ScTe4 [P4/mcc, tetragonal] was studied in PET-MAD-S 1.6 (machine-learned potential), where its elastic modulus C44 equals 8.94 GPa, its polycrystalline Poisson's ratio ν (Hill average) equals 0.281, its polycrystalline longitudinal sound velocity equals 2.845 km/s, its isotropic aggregate V_S equals 1.571 km/s and its Debye characteristic temperature from elastic data equals 164.2 K.
Within PET-OMat-S (machine-learned potential), AlPtCoTi [I-4m2, tetragonal] is found to have an elastic modulus C44 of 86.51 GPa, a polycrystalline Poisson's ratio ν (Hill average) of 0.336, a polycrystalline longitudinal sound velocity of 5.216 km/s, an isotropic aggregate V_S of 2.590 km/s and a Debye characteristic temperature from elastic data of 360.3 K.
Within r2SCAN, scheelite-type CaMoO4 [I41/a] is found to have an elastic modulus C44 of 37.69 GPa, a polycrystalline Poisson's ratio ν (Hill average) of 0.291, a polycrystalline longitudinal sound velocity of 5.735 km/s, an isotropic aggregate V_S of 3.111 km/s and a Debye characteristic temperature from elastic data of 439.4 K. When it is measured, the C44 is 36.9 GPa (tetragonal 4/m, single crystal), the Poisson's ratio is 0.29, the longitudinal speed of sound is 5.601 km/s (tetragonal, single crystal, 298 K, Hill average of single-crystal constants, adiabatic, ultrasonic pulse), the transverse speed of sound is 3.06 km/s (293 K, Hill average from single-crystal elastic constants) and the Debye temperature is 432.8 K (298 K, from elastic constants, Hill average from single-crystal elastic constants, ultrasonic pulse).
Within MACE-MPA-0 (machine-learned potential), NbTiZrN3 [P3m1, trigonal] is found to have an elastic modulus C44 of 155.1 GPa, a polycrystalline Poisson's ratio ν (Hill average) of 0.313, a polycrystalline longitudinal sound velocity of 7.792 km/s, an isotropic aggregate V_S of 4.067 km/s and a Debye characteristic temperature from elastic data of 610.8 K.
PbCa2Br6 [P-31m, trigonal] was studied in PET-OMat-S+D3(BJ) (machine-learned potential), where its elastic modulus C44 equals 5.43 GPa and its polycrystalline Poisson's ratio ν (Hill average) equals 0.279.
Within PET-OMAD-S (machine-learned potential), Zr6Si2Al [P-62m, hexagonal] is found to have an elastic modulus C44 of 56.01 GPa, a polycrystalline Poisson's ratio ν (Hill average) of 0.324, a polycrystalline longitudinal sound velocity of 5.362 km/s, an isotropic aggregate V_S of 2.735 km/s and a Debye characteristic temperature from elastic data of 337.6 K.
CaNiAg4 [P-6m2] was studied in SevenNet-0 (machine-learned potential), where its elastic modulus C44 equals 19.86 GPa, its polycrystalline Poisson's ratio ν (Hill average) equals 0.364, its polycrystalline longitudinal sound velocity equals 3.845 km/s, its isotropic aggregate V_S equals 1.778 km/s and its Debye characteristic temperature from elastic data equals 219.3 K.
Within MACE-MPA-0 (machine-learned potential), CdMgTe2 [I-42d, tetragonal] is found to have an elastic modulus C44 of 17.30 GPa, a polycrystalline Poisson's ratio ν (Hill average) of 0.338, a polycrystalline longitudinal sound velocity of 3.260 km/s, an isotropic aggregate V_S of 1.613 km/s and a Debye characteristic temperature from elastic data of 163.8 K.
Within MACE-MPA-0 (machine-learned potential), Mg3BeSe4 [I-42m, tetragonal] is found to have an elastic modulus C44 of 31.66 GPa, a polycrystalline Poisson's ratio ν (Hill average) of 0.307, a polycrystalline longitudinal sound velocity of 5.024 km/s, an isotropic aggregate V_S of 2.650 km/s and a Debye characteristic temperature from elastic data of 303.7 K.
Within PET-MAD-S 1.6 (machine-learned potential), HgCuAgY3Al3 [P-6, hexagonal] is found to have an elastic modulus C44 of 59.67 GPa, a polycrystalline Poisson's ratio ν (Hill average) of 0.270, a polycrystalline longitudinal sound velocity of 4.507 km/s, an isotropic aggregate V_S of 2.532 km/s and a Debye characteristic temperature from elastic data of 303.7 K.
Within PET-MAD-S 1.6+D3(BJ) (machine-learned potential), Ba3As2S8 [P-3m1, trigonal] is found to have an elastic modulus C44 of 15.24 GPa, a polycrystalline Poisson's ratio ν (Hill average) of 0.297, a polycrystalline longitudinal sound velocity of 3.840 km/s, an isotropic aggregate V_S of 2.064 km/s and a Debye characteristic temperature from elastic data of 230.3 K.
Within SevenNet-l3i5 (machine-learned potential), Pb2CdSnS4 [R-3m] is found to have an elastic modulus C44 of 28.82 GPa, a polycrystalline Poisson's ratio ν (Hill average) of 0.341, a polycrystalline longitudinal sound velocity of 3.648 km/s, an isotropic aggregate V_S of 1.791 km/s and a Debye characteristic temperature from elastic data of 205.0 K.
Within PET-OMAD-S+D3(BJ) (machine-learned potential), InCdRbCl6 [P312, trigonal] is found to have an elastic modulus C44 of 9.16 GPa, a polycrystalline Poisson's ratio ν (Hill average) of 0.339, a polycrystalline longitudinal sound velocity of 2.860 km/s, an isotropic aggregate V_S of 1.410 km/s and a Debye characteristic temperature from elastic data of 153.3 K.
Within MACE-MPA-0 (machine-learned potential), PdHfSc2 [P4/mmm, tetragonal] is found to have an elastic modulus C44 of 46.46 GPa, a polycrystalline Poisson's ratio ν (Hill average) of 0.328, a polycrystalline longitudinal sound velocity of 4.210 km/s, an isotropic aggregate V_S of 2.132 km/s and a Debye characteristic temperature from elastic data of 260.3 K.
IrRhSn4 [P4/mmm] was studied in PET-OMat-S (machine-learned potential), where its elastic modulus C44 equals 21.12 GPa, its polycrystalline Poisson's ratio ν (Hill average) equals 0.398, its polycrystalline longitudinal sound velocity equals 3.715 km/s, its isotropic aggregate V_S equals 1.529 km/s and its Debye characteristic temperature from elastic data equals 183.6 K.
Within PBEsol, HfCa6S8 [Fm-3m, cubic] is found to have an elastic modulus C44 of 30.37 GPa, a polycrystalline Poisson's ratio ν (Hill average) of 0.227, a polycrystalline longitudinal sound velocity of 5.681 km/s, an isotropic aggregate V_S of 3.378 km/s and a Debye characteristic temperature from elastic data of 390.1 K.
LuScO2 [R-3m] was studied in PBEsol, where its elastic modulus C44 equals 51.37 GPa and its polycrystalline Poisson's ratio ν (Hill average) equals 0.303.